Calculations on RbTlBa2Br6 (space group R3, No. 146) with DFT-PBEsol yield a volume of the unit cell (hexagonal axes, 30 atoms) of 1267 Å³. Calculations on CoSnF4 (space group C2, No. 5) with r2SCAN+U yield a unit cell volume of 350.4 Å³ and a number of atoms in the cell of 24.